intermetallic Er₅NiPb₃ [No. 193], (101̄1) surface plane, terminated by a half layer of Er₂Ni, with Pb beneath by r2SCAN => mean tensile surface stress (τ11 + τ22)/2 1.0 N/m
zirconium vanadium oxide ZrVO₄ [No. 12] by r²SCAN+U shifted to the HSE06 gap => refractive index extrapolated to infinite wavelength 2.07, high-frequency relative permittivity 4.27, n(589 nm) 2.13, double refraction at long wavelengths 0.165, birefringence (λ = 589 nm) 0.185, Abbe's number 21
GaRh2Se4 [Fd-3m] by r2SCAN => unscreened Drude plasma frequency ħω_p 1.62 eV, ħω of the lowest plasmon 19.57 eV, total solar absorptance of an opaque surface 58 %, fraction of daylight transmitted by a 10-nm-thick film 31 %, absorptive part ε2 of the interband dielectric function averaged from 800 to 2500 nm 13
SnGe₇As₈Se₈ [No. 3] by LDA => volume per atom 24.3 Å3/atom
HfWSi2C4 [P3m1], P3m1 order with 30% unlike pairs by LAK (remark: doubtful: it includes the strain energy of another functional's geometry) => E_rel (reference: P3m1 ordering, 20% unlike pairs) 21.34 meV/atom
intermetallic NbCo₂Zn [No. 225] by r²SCAN + spin-orbit coupling => MCA constant -0.81 MJ/m³, magnetocrystalline anisotropy (MCA) -0.13 meV per magnetic atom
Eu₃O₅H₄ [No. 164] by r²SCAN+rVV10 => interband part of Im ε(ω) at a photon energy of 3 eV 1.9, interband part of Im ε(ω) at a photon energy of 5 eV 0.70
Ta₂N₃F [No. 12] by r2SCAN => bulk modulus 124 GPa
lithium silver chromium chloride Li₄AgCrCl₈ [No. 65] by r²SCAN + spin-orbit coupling => orbital magnetic moment of chromium with spins along the a axis -0.017 μ_B
intermetallic Co₂TiIn [No. 225] by r2SCAN => volume dependence of the magnetic moment, ∂ln m/∂ln V 1.55, modulus of hydrostatic compression 148 GPa
Ga₂TeS [No. 186] by v2-sregTM => computed bandgap 0.96 eV
pyrochlore Mn₂Er₂O₇ by r²SCAN+U => electron density-of-states effective mass 1.0 m_e, effective density of states in the conduction band at 300 K 2.6e+19 cm^-3, gap to the next-higher conduction band in the same spin channel 0.00 eV, opposite-spin CB edge relative to the overall CB minimum 1.26 eV, hole effective mass mh* 1.7 m_e, valence band DOS mass 4.5 m_e
intermetallic Zr₂Ni₆Cu [No. 12] by r2SCAN => ΔEf -0.36 eV/atom
a-Sn₀.₄₈Zn₀.₃₇Ge₀.₁₅O₁.₆₃ by r²SCAN with HSE06's shift (remark: a learned potential made the glass) => n at 633 nm 2.036
Sc4Te5Se [C2] by PET-OMAD-S (machine-learned potential) => ΔEf -1.26 eV/atom
intermetallic Zr₃ZnIn₂ [No. 123], (110) surface plane, 8.7 Å slab by r2SCAN => surface formation energy 1.45 J/m^2
C₈H₈N₂S₂ [No. 14] by r²SCAN+rVV10 => minimum H–N interatomic distance 1.02 Å, minimum C–H interatomic distance 1.08 Å, minimum C–N interatomic distance 1.32 Å, C–C nearest-neighbor distance 1.39 Å, minimum C–S interatomic distance 1.68 Å
MgGeO₃(110)/In₂Ge₂O₇(010) by r²SCAN+rVV10 with HSE06 band edges => valence band lineup (MgGeO₃ measured from In₂Ge₂O₇) -0.249 eV, conduction band lineup (MgGeO₃ measured from In₂Ge₂O₇) 0.459 eV
In3Ga2As2Sb3 [R3m] by LDA (remark: doubtful: it includes the strain energy of another functional's geometry) => ΔEf -0.14 eV/atom
Rb₅PSe₄Cl₂ [No. 38] by r²SCAN+rVV10 shifted to the HSE06 gap => photon energy at which the direct absorption coefficient reaches 1 μm⁻¹ 3.48 eV, computed E_onset − Eg 0.62 eV, photon energy at which the direct absorption coefficient reaches 10 μm⁻¹ 4.09 eV, direct optical absorption coefficient α at λ = 589 nm 0.00 per μm, ideal solar cell efficiency η (thickness L = 0.5 μm, direct absorption) 1.8 %
KCdN₃O₆ [No. 146] by r²SCAN shifted to the HSE06 gap => refractive index extrapolated to infinite wavelength 1.68, high-frequency relative permittivity 2.84, n(589 nm) 1.72, double refraction at long wavelengths 0.004, birefringence (λ = 589 nm) 0.006, Abbe's number 30
strontium zinc platinum oxide Sr₃ZnPtO₆ [No. 167], Zn(Pt) defect, defect formation energy minimized over growth conditions by r²SCAN with HSE06 band edges (remark: further charges may be stable) => defect formation enthalpy with the Fermi energy at midgap -0.26 eV
O3-VLiO₂ by vdW-DF2 => ΔEf -2.55 eV/atom
CuPdRhMg₃Y₃ [No. 174] by r2SCAN => bulk modulus 74 GPa